First-principles data

Y5AlSi6O21 (space group C2) by PBE0 => static relative permittivity 9.3
Be3CdSe2Te2 (space group Fmm2) by SG4 => static relative permittivity 9.8
Li2ZrTeO6 (space group R3) by PBE0 => static relative permittivity 20.2
cadmium nitride CdN6 (space group C2), +2.4% uniaxial deformation along [100], cell otherwise fixed by GGA-PBEsol => static relative permittivity 7.9